Computed values

We ran r²SCAN+U, at the ground state's structure on Cs2NaYBr6 (P21/c) and found that its estimated energy of the trivalent cerium 5d state below the bottom of the conduction band is 1.15 eV.